Calculated properties

compound; functional; remark; result
LaNbO4(110) (C2/c)/MgCN2(01-12) (R-3m); r2SCAN+rVV10; -; "work of separation 0.608 J/m²; shortest distance across 2.03 Å; interface dipole -0.498 eV"
Fm-3m PtSn2(110) on C2/m Sc2Si2O7(010); r2SCAN+rVV10; this method failed a lab check: work of separation; work of separation 0.704 J/m²
PtSn2(110) (Fm-3m)/TaN(100) (Fm-3m); r2SCAN+rVV10; -; "work of separation 1.62 J/m²; shortest distance across 2.64 Å; contact potential 1.49 eV"
In(101) on Mo-ended Mo3Si(110) (A15 structure); r2SCAN+rVV10; -; "work of separation 3.25 J/m²; work of adhesion (at most twice the metal's surface energy) 1.03 J/m²; contact angle 0 degrees; spacing 1.85 Å"
CoGa(110) (Pm-3m)/FePt(001) (P4/mmm); r2SCAN+rVV10; -; "work of separation 4.25 J/m²; shortest distance across 2.29 Å; contact potential 0.512 eV"
MgB2(10-10) (P6/mmm)/CuNbO3(110) (C2/m); r2SCAN+rVV10; this method failed a lab check: work of separation; work of separation 2.70 J/m²
GaN(10-10) (P63mc)/AlGaN2(010) (Pmc21) [wurtzite (10-10)]; r2SCAN+rVV10; -; "work of separation 4.33 J/m²; shortest distance across 1.93 Å; interface dipole 0.127 eV"
Ag(001) on TaN-ended Ta2N(−12−11) (ε-Fe2N structure); r2SCAN+rVV10; -; "work of separation 2.73 J/m²; work of adhesion (at most twice the metal's surface energy) 2.59 J/m²; contact angle 0 degrees; spacing 2.16 Å"
Ag(100) (Fm-3m)/ZnSe2(100) (Pa-3); r2SCAN+rVV10; this method failed a lab check: work of separation; work of separation 1.19 J/m²
HfO2(10-1) (P21/c)/La2SiO5(100) (P21/c), coincidence cell 2; r2SCAN+rVV10; -; "work of separation 1.58 J/m²; shortest distance across 1.67 Å; interface dipole 1.28 eV"
InSe(0001) (P-6m2)/CaMg2N2(0001) (P-3m1); r2SCAN+rVV10; -; "work of separation 0.41 J/m²; shortest distance across 2.95 Å; interface dipole 1.12 eV"
F-43m SiC(110) on Fm-3m CeO2(110); r2SCAN+rVV10; -; "work of separation 1.91 J/m²; shortest distance across 1.66 Å; interface dipole 2.53 eV"
NdNbO4(010) (C2/c)/Si(110) (Fd-3m), coincidence cell 3; r2SCAN+rVV10; -; "work of separation 0.976 J/m²; shortest distance across 1.73 Å; interface dipole -1.25 eV"
B6P(10-11) (R-3m)/NiO(100) (Fm-3m); r2SCAN+rVV10; -; "work of separation 1.38 J/m²; shortest distance across 2.17 Å; interface dipole 0.91 eV"
Pt(100) (Fm-3m)/Ba2ZrO4(001) (I4/mmm); r2SCAN+rVV10; this method failed a lab check: work of separation; work of separation 1.49 J/m²
As2Te3(001) (C2/m)/Bi2Te2S(0001) (R-3m); r2SCAN+rVV10; -; "work of separation 0.292 J/m²; shortest distance across 3.41 Å"
Fm-3m Pt(100) on P-6m2 NbN(10-10), fit 3; r2SCAN+rVV10; -; "work of separation 2.85 J/m²; shortest distance across 2.03 Å; contact potential 0.316 eV"
Ti4O5(001) (I4/m)/BaSnO3(100) (Pm-3m); r2SCAN+rVV10; this method failed a lab check: work of separation; work of separation 2.72 J/m²
Pm-3m NiAl(111) on Fm-3m Rh(111); r2SCAN+rVV10; -; "work of separation 4.16 J/m²; shortest distance across 2.25 Å; contact potential -0.944 eV"
Fd-3m C(100) on Fm-3m BaSe(100); r2SCAN+rVV10; -; "work of separation 0.726 J/m²; shortest distance across 1.92 Å"
R-3m MgB9N(0001) on P42/mnm TiO2(101); r2SCAN+rVV10; -; "work of separation 2.08 J/m²; shortest distance across 1.41 Å; interface dipole -0.27 eV"
FePt(001) (P4/mmm)/RuP2(101) (Pnnm); r2SCAN+rVV10; this method failed a lab check: work of separation; work of separation 4.13 J/m²
CuAu(101) on AlF3(01−12) (rhombohedral trifluoride structure); r2SCAN+rVV10; this method failed a lab check: a work of adhesion's change between two substrates; "work of separation 0.50 J/m²; work of adhesion (at most twice the metal's surface energy) 0.50 J/m²; contact angle 130 degrees"
Y2O3(110) (Ia-3)/PbSe(110) (Fm-3m); r2SCAN+rVV10; -; "work of separation 0.75 J/m²; shortest distance across 2.26 Å; interface dipole -1.14 eV"
Bi2MoO6(100) (Pca21)/BeTe(110) (F-43m); r2SCAN+rVV10; -; "work of separation 1.12 J/m²; shortest distance across 1.52 Å; interface dipole -0.819 eV"
ZnPtF6(01-12) (R-3)/B6O(0001) (R-3m); r2SCAN+rVV10; -; "work of separation 1.88 J/m²; shortest distance across 1.37 Å; interface dipole 2.75 eV"
Rh(001) on a SnO2(101) substrate; r2SCAN+rVV10; this method failed a lab check: a work of adhesion's change between two substrates; "work of separation 2.30 J/m²; work of adhesion (at most twice the metal's surface energy) 2.30 J/m²; contact angle 105 degrees"
NaI(100) (Fm-3m)/Ca4As2O(001) (I4/mmm); r2SCAN+rVV10; -; "work of separation 0.719 J/m²; shortest distance across 3.06 Å; interface dipole 0.361 eV"
RbLuS2(0001) (R-3m)/CaF2(111) (Fm-3m); r2SCAN+rVV10; -; "work of separation 0.185 J/m²; shortest distance across 3.15 Å; interface dipole -0.264 eV"
TaO2(100) (P42/mnm)/Ba2ZnO3(010) (C2/c); r2SCAN+rVV10; this method failed a lab check: work of separation; work of separation 0.45 J/m²
SrO2(001) (I4/mmm)/Ba2MgWO6(100) (Fm-3m); r2SCAN+rVV10; -; "work of separation 0.695 J/m²; shortest distance across 2.06 Å; interface dipole -0.435 eV"
BaCu2Se2(101) (Pnma)/Ge2Sb2Te5(0001) (P-3m1); r2SCAN+rVV10; -; "work of separation 0.398 J/m²; shortest distance across 2.66 Å"